crystal & space group & case & theory & remark & result \\
\hline
Na$_2$BeGeSe$_3$S & P1 & +0.75% (001) biaxial strain & r2SCAN & - & lowest ω$_{opt}$(Γ) (< 0 if imaginary) 68.76 1/cm; average ε$_∞$ 5.031; orientationally averaged refractive index in the long-wavelength limit 2.243 \\
zinc-blende GeSi & F$\bar{4}$3m & substitutional Ni on the Ge site & r2SCAN with HSE06 band edges & further charges may be stable & spectral width of the emission at T = 300 K (e⁻ capture, initial q = 0) 0.23 eV \\
B2 NiMn & - & +1% (001) biaxial strain & OFR2 & - & magnetic moment per atom 2.23 μB per atom \\
As2 La1 Ni2 Sr1 & P-3m1, No. 164 & - & r2SCAN & - & shear modulus G 43.0 GPa; Young modulus 111 GPa; negative ratio of transverse to axial strain 0.29; volumetric mass density 6.49 g/cc; bulk modulus −V(∂P/∂V) 84.6 GPa; elastic anisotropy index Aᵁ 0.18 \\
PdGeS3 & C2/m & - & r2SCAN+rVV10 & - & K/μ 2.00; speed of longitudinal sound waves 3.35 km s⁻¹; transverse speed of sound 1.84 km s⁻¹; v$_m$ 2.05 km s⁻¹; Debye temperature (Θ$_D$) 219 K; lower limit of lattice thermal conductivity 0.51 W/(m K) \\
Tl2(HF2)2F & P-1 & - & r2SCAN & - & average volume of thallium atoms by Bader partitioning 25.4 Å3; average volume of hydrogen atoms by Bader partitioning 0.9 Å3; average volume of fluorine atoms by Bader partitioning 16.5 Å3 \\
Rh$_2$ZnAl & Pmma & - & r2SCAN & - & density of states at the Fermi energy 0.28 per eV per atom \\
P42/m PdS(110) on R-3m CuRhO2(10-14) & - & - & r2SCAN+rVV10 & - & d$_{min}$ (film–substrate) 1.61 Å \\
Ti$_5$InAl$_4$ & P4/mmm & - & r2SCAN & - & elastic stiffness C11 210 GPa; elastic stiffness C12 59.5 GPa; elastic stiffness C13 89.2 GPa; elastic stiffness C33 167 GPa; elastic stiffness C44 110 GPa; elastic stiffness C66 47.3 GPa \\
FrH$_2$Cl$_3$ & C2/c & - & r2SCAN+rVV10 & - & V$_{zz}$ at the Fr nucleus 10.8 ×10²¹ V/m²; η of the EFG at Fr 0.33; V$_{zz}$ at the H nucleus 1.16 ×10²¹ V/m²; η of the EFG at H 0.04; magnitude of C$_Q$(H) 0.080 MHz; highest-frequency H NQR line 0.061 MHz \\
CrOBr & Pmmn & - & r2SCAN+U+rVV10 & - & E$_f$ -1.71 eV per atom \\
Ba$_3$SnSi$_3$Se & Pnma & (011) face & r2SCAN+rVV10 & - & surface formation energy 0.62 J m⁻² \\
CaIrZn3 & Cmcm & - & r2SCAN & - & absorptive part of the interband relative permittivity at 3 eV 10; absorptive part of the interband relative permittivity at 5 eV 5.0 \\
Sr2HfVO6 & C2/m & - & r2SCAN+U and HSE06 & - & highest polar longitudinal optical phonon frequency 801 1/cm \\
La$_2$Zr$_2$O$_7$ (lanthanum zirconate) & Fd$\bar{3}$m & T/K = 300 & r2SCAN & - & 50% quantile of the κ$_L$-weighted phonon frequency distribution 51 1/cm; 90% quantile of the κ$_L$-weighted phonon frequency distribution 252 1/cm \\
CaY2Ir2 & P4/mbm & - & r2SCAN & - & spectral reflectance R(λ) at 450 nm 50 %; spectral reflectance R(λ) at 550 nm 48 %; spectral reflectance R(λ) at 633 nm 55 %; spectral reflectance R(λ) at 650 nm 56 % \\